HSE06 predicts that Pd3Te8 (R-3) has a N(E) within ~0.4 eV of E_F of 0.434 states/eV per atom.
r²SCAN+D3(BJ) predicts that AgAuBr2Cl2 (P-1, No. 2) (under biaxial strain of -3% in the (001) plane) has a lowest zone-center optical phonon frequency (negative if imaginary) of 26.79 cm⁻¹.
r2SCAN predicts that Zr4Se7S (Cm, No. 8) (remark: doubtful: it includes the strain energy of another functional's geometry) has a formation energy of -1.60 eV per atom.
r2SCAN predicts that Zr4TiBi (C2/c, No. 15) has a ρλ figure of merit along the worst transport axis of 44.3 ×10⁻¹⁶ Ω m².
optB88-vdW gives Mn2IrIn (F-43m, No. 216) (remark: not the ground state) a volume per atom of 16.0 Å3/atom.
r²SCAN+U predicts that FeAlIrO6 (P-31c) has an ω_p of 0.47 eV, an RMS Fermi velocity of 1.20 ×10⁵ m/s, an interconnect figure of merit ρλ of 324 ×10⁻¹⁶ Ω m², a smallest principal plasma frequency of 0.39 eV, a maximum plasma frequency of 0.50 eV and a ρλ product along the best axis of 293 ×10⁻¹⁶ Ω m².
r2SCAN gives CaZr4S8 (R-3m, No. 166) a color coordinate L* of 57, a CIELAB a* of -5, a b* of -13 and a CIE 1976 a,b chroma of 14.
r²SCAN+rVV10 predicts that BaSc2Sb2 (I4/mmm, No. 139) has a N(E_F) including spin-orbit coupling of 0.53 per eV per atom.